Within DFT-PBEsol, Al substituting for Ge in Mg2Rh5B2Ge [P4/mbm] (1 in 4) is found to have a substitution energy E_sub of -0.7 eV. Within PET-MAD-S 1.6 (machine-learned potential), calcium thioaluminate [No. 97] (remark: without LO-TO splitting) is found to have an ω_max(Γ) of 523 1/cm. Within DFT-r2SCAN, Y3Cu2Ga3 intermetallic [No. 63] is found to have a shear modulus of 49.0 GPa, a Young's modulus (Y) of 123 GPa, a transverse contraction ratio of 0.25, a calculated density of 6.24 g cm⁻³, a bulk modulus B of 82.2 GPa and an elastic anisotropy (universal index) of 0.11. Sr5Cu2O8 [I4/mmm] was studied in DFT-r2SCAN, where its frequency of the strongest Raman-active phonon equals 576 1/cm, its area percentage of the strongest Raman peak equals 65, its absolute Raman efficiency of the dominant peak equals 1700 ×10⁻⁹ per cm per sr, its Raman scattering efficiency integrated over the whole spectrum equals 2600 ×10⁻⁹ per cm per sr and its average ion-clamped dielectric constant equals 4.58.